DFT results

Within r2SCAN+D3(BJ), a freestanding sheet of arsenic triselenide in C2/m, monoclinic (thickness of 2 layers) is found to have an energy of cleavage of 0.41 J m⁻².
In3BP4 in P-43m, cubic was studied in BLYP, where its atomic volume equals 23.6 Å³/atom.
Within r2SCAN meta-GGA, Al2Nb4CN in P-3m1, trigonal is found to have a C33 of 336.4 GPa, a C44 of 148.8 GPa, a Voigt-Reuss-Hill Poisson ratio ν_VRH of 0.250, a speed of sound (longitudinal, polycrystalline) of 7.340 km s⁻¹, a polycrystalline transverse sound velocity of 4.238 km s⁻¹ and a ΘD (elastic) of 578.0 K.
Within rVV10, a freestanding sheet of Pb3SnO4 in I4mm, tetragonal (thickness of 2 layers) is found to have an energy of cleavage of 0.52 J m⁻².
Within r2SCAN meta-GGA, SnLuGe in Cmcm, orthorhombic is found to have a mass density of 9.05 g/cc, a signed distance to the hull of all other phases (positive above) of 23 meV/atom, an atomisation energy per atom of 4.38 eV per atom and a N(EF) of 0.37 per eV per atom.
NbSbO4 in Pna21, orthorhombic was studied in G₀W₀@r2SCAN (with r2SCAN's spin-orbit coupling added), where its calculated direct QP gap (G₀W₀+SOC) equals 4.29 eV and its lowest direct bandgap relative to the fundamental bandgap (one-shot GW with spin-orbit interaction) equals 0.18 eV.
calcium chloride in Pa-3, cubic was studied in r2SCAN meta-GGA, where its net magnetic moment μ equals 0.00 μB per atom.
Zn2LiBO4 in Pmn21, orthorhombic was studied in r2SCAN meta-GGA, where its atomic volume equals 9.5 Å³/atom.
Within DFT (PBEsol), Mn4LiNaS8 in F-43m, cubic (under biaxial strain of +0.5% in the (110) plane) (remark: doubtful) is found to have a density of states within about 0.4 eV of the Fermi energy of 0.494 states/eV per atom and a spin polarisation near the Fermi level of -84.02 %.
Within PET-OMAD-S (machine-learned potential), ThCr2Si2-type Co2ScSi2 is found to have a GH of 94.51 GPa, a Young's modulus (Voigt–Reuss–Hill average) of 237.4 GPa, a C11 of 261.8 GPa, a C12 of 111.8 GPa, a C13 of 107.2 GPa and a C33 of 284.4 GPa.
WAlNaO5 in Cc, monoclinic was studied in DFT (PBEsol), where its atomic volume equals 12.5 Å³/atom.
Within r2SCAN+rVV10, CdMgS2 in Cmmm, orthorhombic is found to have an E_form of -1.17 eV per atom.
Within r2SCAN meta-GGA, Cs2AgGeBr4Cl2 in I4/mmm is found to have a net magnetic moment μ of 0.00 μB per atom.
cesium metagermanate in Cmc21, orthorhombic was studied in DFT (PBE), where its mass density equals 4.54 g/cc, its signed distance to the hull of all other phases (positive above) equals 38 meV/atom and its atomisation energy per atom equals 4.09 eV per atom.
Within phonons alone in r2SCAN, at 300 K, NiAs-type TiAs in P63/mmc is found to have a r2SCAN electron mean free path at 300 K of 4.2 nm.
SrLa2S3F2 in P4/nmm was studied in r2SCAN meta-GGA, where its E_form equals -3.16 eV per atom.